Computed values

Q: What does DFT (r2SCAN) give for Au9Pd3Ca2 (C222)?
A: The volume is 18.8 Å³/atom.

Q: What does DFT (r2SCAN) give for TlCaP3O9 (P-6c2)?
A: The distance to the next valence band is 0.30 eV.

Task: estimate the r2SCAN+rVV10 result for Fr3BAs2 (C2/c).
Answer: formation energy -0.48 eV/atom

Q: What does hybrid DFT (HSE06) give for the (10-10) surface of Zn3SeTe2 (P63mc) (7.2 Å film)?
A: The theoretical band gap is 2.42 eV.

Q: What does hybrid DFT (HSE06) give for a C_B center in c-boron nitride (remark: shallow levels aren't counted)?
A: The highest stable charge is 1 e and the lowest stable charge is -1 e.

Q: What does r2SCAN+rVV10 give for GaInN2 (I-42d)?
A: The bulk modulus is 170 GPa.

Q: What does DFT (r2SCAN) give for Ag2Mg3Y3 (P-62m)?
A: The unscreened plasma energy of free electrons is 3.71 eV, the least unscreened plasma energy over polarisations is 3.41 eV, the lowest plasmon is 11.27 eV, the plasmonic quality −ε1/ε2 at 633 nm is 0.49, the sunlight absorbed by an opaque piece is 34 % and the daylight through a 10 nm film is 37 %.

Q: What does DFT (r2SCAN) give for BiCaNa2F8 (Pmmm)?
A: The formation energy is -2.97 eV/atom.

Q: What does r2SCAN + SOC give for InBaLiO3 (P2_1/m)?
A: The r2SCAN gap with the coupling is 3.38 eV.

Q: What does DFT (r2SCAN) give for VAsTe (Immm)?
A: The states at the Fermi level per eV per atom of its element (V 3d) is 0.49, the states at the Fermi level per eV per atom of its element (As 4s) is 0.024, the states at the Fermi level per eV per atom of its element (As 4p) is 0.15, the states at the Fermi level per eV per atom of its element (Te 5s) is 0.008 and the states at the Fermi level per eV per atom of its element (Te 5p) is 0.22.

Task: estimate the r2SCAN+rVV10 result for Pt2S3 (platinum sesquisulfide) (R-3m).
Answer: resistivity times mean free path along worst axis 500 ×10⁻¹⁶ Ω m²

Task: estimate the r2SCAN0 result for SrPbTi6O14 (Pm).
Answer: median energy of the optical transitions 8.835 eV

Task: estimate the DFT (r2SCAN) result for Ca4Ga3Ge (Pmm2).
Answer: elastic constant (C44) 25.9 GPa, elastic constant (C55) 33.7 GPa and elastic constant (C66) 39.6 GPa

Task: estimate the hybrid DFT (HSE06) result for Mo3AsP2 (P-6m2).
Answer: bulk modulus 237 GPa

Q: What does DFT (r2SCAN) give for Cu4NiZr (F-43m)?
A: The shear modulus is 64.5 GPa, the Young's modulus is 171 GPa, the Poisson ratio is 0.33, the density is 8.63 g/cm³, the hydrostatic bulk modulus is 165 GPa and the universal anisotropy index is 0.01.

Q: What does DFT (r2SCAN) give for CrCeB4 (Pbam)?
A: The elastic constant (C11) is 474 GPa, the elastic constant (C12) is 41.8 GPa, the elastic constant (C13) is 99.5 GPa, the elastic constant (C22) is 484 GPa, the elastic constant (C23) is 98.2 GPa and the elastic constant (C33) is 350 GPa.